First-principles data

We ran r2SCAN+U on Ca4MnO5 (Immm) and found that its largest atomic magnetic moment is 4.32 μ_B, its spontaneous magnetization is 0.00 T and its magnetic energy difference ΔE = E_other − EFM (lowest-energy other order) is -11 meV per magnetic atom.
When MnCoNi2 (I4/mmm, #139) is calculated with r2SCAN meta-GGA, the largest atomic magnetic moment is 3.48 μ_B, the spontaneous magnetization is 1.75 T, the magnitude of the spin polarization at the Fermi level is 52 % and the magnetic energy difference ΔE = E_other − EFM (lowest-energy other order) is 56 meV per magnetic atom.
When LiMnN2 (I-42d, #122) is calculated with r2SCAN meta-GGA, the largest atomic magnetic moment is 1.46 μ_B, the spontaneous magnetization is 0.00 T, the magnitude of the spin polarization at the Fermi level is 0.0 % and the magnetic energy difference ΔE = E_other − EFM (lowest-energy other order) is -10 meV per magnetic atom.
We ran r2SCAN meta-GGA on Na2Mn(SO4)F2 (C2/m, #12) and found that its largest atomic magnetic moment is 4.11 μ_B, its spontaneous magnetization is 0.00 T and its magnetic energy difference ΔE = E_other − EFM (lowest-energy other order) is -5 meV per magnetic atom.